DFT results

Mg(ClO₄)₂·2H₂O in C2/m; r2SCAN+rVV10; cell volume (34 atoms) 363.1 Å³; volume per atom 10.68 Å³
AlIn₁₅N₁₆ in I4̄3m; r2SCAN+rVV10; cell volume 967.0 Å³; number of atoms in the cell 64